Computed values

Within r2SCAN, La3ScO6 (Cmc21) is found to have an average net Bader charge per La atom of 2.13 e, an average net Bader charge per Sc atom of 1.96 e and an average net Bader charge per O atom of -1.39 e.

Ca2Ga6Pd (P-3m1) was studied in r2SCAN, where its average net Bader charge per Ca atom equals 1.35 e, its average net Bader charge per Pd atom equals -0.97 e and its average net Bader charge per Ga atom equals -0.29 e.

Within r2SCAN+U, Ra2YMoO6 (Immm) is found to have an average net Bader charge per Ra atom of 1.61 e, an average net Bader charge per Y atom of 2.20 e, an average net Bader charge per Mo atom of 2.65 e and an average net Bader charge per O atom of -1.35 e.

C2LaMn2 (I4/mmm) was studied in r2SCAN, where its average net Bader charge per La atom equals 1.46 e, its average net Bader charge per Mn atom equals 0.78 e and its average net Bader charge per C atom equals -1.52 e.

BaPTa (P4/nmm) was studied in r2SCAN+rVV10, where its average net Bader charge per Ba atom equals 0.91 e, its average net Bader charge per Ta atom equals 0.78 e and its average net Bader charge per P atom equals -1.69 e.

F6Fr2IrNa (Fm-3m) was studied in r2SCAN, where its average net Bader charge per Fr atom equals 0.94 e, its average net Bader charge per Na atom equals 0.92 e, its average net Bader charge per Ir atom equals 1.69 e and its average net Bader charge per F atom equals -0.75 e.

Within r2SCAN, AuSn5As4 (I4/mmm) is found to have an average net Bader charge per Au atom of -0.76 e, an average net Bader charge per Sn atom of 0.74 e and an average net Bader charge per As atom of -0.74 e.

Within r2SCAN+rVV10, GeSb4Se4 (P-3m1) is found to have an average net Bader charge per Ge atom of 0.71 e, an average net Bader charge per Sb atom of 0.51 e and an average net Bader charge per Se atom of -0.68 e.